Simulation summary

r2SCAN+rVV10 with HSE06 band edges predicts that the Y vacancy in BaY₂Te₄ [Pnma, orthorhombic] (4c site (0.06, 0.25, 0.39), most favorable growth conditions for this defect) (remark: further charges may be stable) has a formation energy in the +1 charge state with the Fermi level at the valence band maximum of 1.97 eV, a formation energy in the -1 charge state with the Fermi level at the valence band maximum of 2.71 eV, a formation energy in the -2 charge state with the Fermi level at the valence band maximum of 3.13 eV and a formation energy in the -3 charge state with the Fermi level at the valence band maximum of 3.79 eV.

r2SCAN meta-GGA gives anhydrite (CaSO4) [Cmcm] (at 600 K) a frequency below which phonons contribute 90% of κL of 214 cm-1.

r2SCAN meta-GGA predicts that Cs₂TlF₅ [C2/m, monoclinic] has a Tl-site Vzz of -10.1 ×10²¹ V/m² and a quadrupole asymmetry parameter for thallium of 0.74.

r2SCAN+U predicts that the (010) facet of La₅Mo₂O₁₂ [P1, triclinic] (top layer 2 La, then 4 O, from the bulk band edges) has a surface ionization energy of 2.46 eV.